First-principles data

monoclinic KZrS2F (P21/m) by HSE → computed direct gap E_g^dir 2.58 eV